DFT results

DFT-r2SCAN gives monoclinic KCoHfSe₃ (P2₁/m) a closest Co–Se contact distance of 2.42 angstrom, a closest Hf–Se contact distance of 2.61 angstrom and a closest K–Se contact distance of 3.26 angstrom.
DFT-PBEsol predicts that CuPd2In3 (P-3m1) has a compression modulus of 120 GPa.
DFT-r2SCAN predicts that triclinic SrSi₇P₁₀ (P1) (remark: signs depend on the cell's orientation) has a r52 of 0.75 pm/V, a r41 of 0.53 pm/V, a r53 of -0.40 pm/V, a r31 of 0.40 pm/V, a r21 of -0.33 pm/V and a r61 of 0.17 pm/V.
r2SCAN+rVV10 predicts that monoclinic Cs₂Sc₂PaTe₆ (C2/m) has a valence-band separation E_v1 − E_v2 within the VBM spin channel of 0.89 eV and an energy separation between the spin-up and spin-down valence-band maxima of 0.77 eV.
DFT-r2SCAN predicts that tetragonal Nb₅SnB₂ (I4/mcm) has a plasma energy of 2.80 eV, a Fermi velocity v_F (rms) of 3.35 ×10⁵ m/s, a product of electrical resistivity ρ and carrier mean free path λ of 22.2 ×10⁻¹⁶ Ω m², a minimum plasma energy ħω_p of 2.78 eV, a plasma frequency along the direction where it is highest of 2.83 eV and a resistivity–mean free path product along the best axis of 21.1 ×10⁻¹⁶ Ω m².
DFT-r2SCAN gives orthorhombic SrCrSnAs₂ (Pbcm) a density of 5.69 g/cm³, an energy relative to competing phases of 179 meV atom⁻¹, a cohesion energy of 3.37 eV/atom and a DOS(E_F) of 0.39 per eV per atom.
r2SCAN+rVV10 shifted to the HSE06 gap gives monoclinic C₁₄H₁₆O₈S (P2₁) a direct-transition absorption onset at α = 1 × 10⁴ cm⁻¹ of 5.03 eV, a theoretical E_onset − E_g of 0.01 eV, a direct-transition absorption onset at α = 10 × 10⁴ cm⁻¹ of 5.12 eV, an optical absorption coefficient for vertical transitions at a wavelength of 589 nm of 0.00 per μm and an ideal solar cell efficiency for a 0.5 μm thick absorber with direct absorption only of 0.0 %.
r2SCAN+rVV10 shifted to the HSE06 gap predicts that Rb2K3Br5 (C2/m) has a direct-transition absorption onset at α = 1 × 10⁴ cm⁻¹ of 5.34 eV, a theoretical E_onset − E_g of 0.10 eV, a direct-transition absorption onset at α = 10 × 10⁴ cm⁻¹ of 6.12 eV, an optical absorption coefficient for vertical transitions at a wavelength of 589 nm of 0.00 per μm and an ideal solar cell efficiency for a 0.5 μm thick absorber with direct absorption only of 0.0 %.
PET-OMat-S (machine-learned potential) predicts that tetragonal CrCu₂ScN (P4/mmm) has a Hill shear modulus of 51.77 GPa, a Young's modulus (Voigt–Reuss–Hill average) of 136.0 GPa, a highest Γ-point phonon frequency of the simulation cell of 539.3 cm⁻¹, a Poisson's ratio (Voigt–Reuss–Hill average) of 0.314, an aggregate compressional wave velocity V_P of 5.526 km/s and a v_t (polycrystal) of 2.879 km/s.
DFT-r2SCAN gives trigonal CdSiTeO₆ (P-31c) a theoretical bandgap energy of 3.28 eV.
DFT-r2SCAN gives Zr3Ru2Cu (P4/mmm) a closest Zr–Ru contact distance of 2.81 angstrom and a closest Zr–Cu contact distance of 2.83 angstrom.
r2SCAN shifted to the HSE06 gap gives orthorhombic Cu₅ScS₄ (Immm) a theoretical E_onset − E_g of 0.18 eV, a direct-transition absorption onset at α = 10 × 10⁴ cm⁻¹ of 2.42 eV, an optical absorption coefficient for vertical transitions at a wavelength of 589 nm of 5.8 per μm and an ideal solar cell efficiency for a 0.5 μm thick absorber with direct absorption only of 28.3 %.
DFT-r2SCAN gives trigonal Ba₃Tm₂ReO₉ (P-3m1) (remark: 4f levels left out) an electronic density of states N(E_F) with SO coupling of 0.14 per eV per atom.
DFT-r2SCAN predicts that RaIr4S8 (C2/m) has a radium electric field gradient (V_zz) of 44.0 ×10²¹ V/m² and an asymmetry parameter of the electric field gradient at Ra of 0.97.
r2SCAN+U gives cubic Tl₂MgNiF₆ (Fm-3m) a closest Mg–F contact distance of 2.03 angstrom, a closest Ni–F contact distance of 2.05 angstrom and a closest Tl–F contact distance of 2.89 angstrom.
r2SCAN0 predicts that K3SbS4 (Cmc21) has a theoretical bandgap energy of 4.47 eV.
DFT-PBEsol gives cubic Fr₂MoAgCl₆ (Fm-3m) a max. atomic spin moment m_s of 2.147 μB, a Poisson's ratio (Voigt–Reuss–Hill average) of 0.343, an aggregate compressional wave velocity V_P of 3.058 km/s, a v_t (polycrystal) of 1.496 km/s and a Debye temperature Θ_D from the average sound velocity of 166.4 K.
r2SCAN+rVV10 and r2SCAN predicts that tetragonal ZnGaAlTe₄ (I-4) has a position of the strongest infrared absorption band of 317 cm⁻¹, an intensity of the strongest IR band of 430 km/mol, a total infrared absorption intensity of 1421 km/mol and a highest polar longitudinal optical phonon frequency of 327 cm⁻¹.
r2SCAN+rVV10 gives the (0001) surface of Ba3Sr3Ag4Te14 (P-3) a surface energy of 0.44 J/m2.
DFT-r2SCAN predicts that the (100) surface of BaIrP (P213) (ending in Ir over Ba) has a surface energy of 1.03 J/m2.
r2SCAN+rVV10 gives melt-quenched amorphous Al₀.₅₂Hf₀.₄₈O₁.₇₄ (remark: a learned potential made the glass) a harmonic specific heat at 100 K of 0.134 J/(g K), a harmonic specific heat at 150 K of 0.214 J/(g K), a harmonic specific heat at 200 K of 0.282 J/(g K), a harmonic specific heat at 250 K of 0.335 J/(g K), a harmonic specific heat at 300 K of 0.376 J/(g K) and a harmonic specific heat at 400 K of 0.431 J/(g K).
HSE06 with spin–orbit coupling gives electron carriers in cubic ordered Mg₀.₂₅Cd₀.₇₅Te (P-43m) a Seebeck coefficient (1e+18 cm⁻³ doping, 300 K) of -232 μV/K, a Seebeck coefficient (1e+19 cm⁻³ doping, 300 K) of -81 μV/K and a Seebeck coefficient (1e+20 cm⁻³ doping, 300 K) of -22 μV/K.
DFT-r2SCAN predicts that rhombohedral Pt₃AuSn₆ (R-3m) has a CIE L* of 82, a CIELAB a* of 0.00, a colour coordinate b* of -3 and a C*_ab of 3.
DFT-PBEsol predicts that the (001) surface plane of orthorhombic CaRhSn₂ (Cmcm) (11.2 Å thick film) has a surface energy of 1.06 J/m2.